Calculated properties

BiMg2O2(PO4) (Pnma), at 600 K by r²SCAN -> ω at 50% κph accumulation (100 nm grains) 77 cm^-1, ω at 90% κph accumulation (100 nm grains) 447 cm^-1
TiGeO4 (Cmmm) by r²SCAN -> ε_inf 5.38, frequency of the lowest Γ-point optical mode 117 cm^-1, frequency of the highest optical mode at the Γ point (LO–TO splitting included) 826 cm^-1, ω_min of the polar optical modes 117 cm^-1, birefringence in the static limit 5.64